First-principles data

PbAlF5 in P21/m, #11 was studied in r²SCAN, an upper bound, where its stabilisation energy of the polar phase relative to the non-polar reference equals 0.0 meV atom⁻¹ and its polarization switching barrier equals 0.0 meV atom⁻¹.